cubic LuNiSb(110) with an orthorhombic Cu2SnTe3(010) overlayer
functional: r²SCAN+rVV10 with HSE06 band edges
remark: this method failed a lab check: a barrier's change between two metals on one substrate
Schottky barrier to the conduction band: 0.433 eV
Schottky barrier to the valence band: -0.0893 eV